At the HSE level, titanium pyroarsenate (TiAs₂O₇) [P2₁/c] shows an electronic dielectric constant of 3.43, a RI of 1.85, an optical anisotropy Δn of 0.043, a reflectance in the transparent region below the gap of 0.089 and an optical polarizability of 14.7 Å³ per formula unit.

At the r²SCAN level, Zr2Co on α-Ga2O3(0001) shows a specific interfacial energy of -3.80 J/m^2.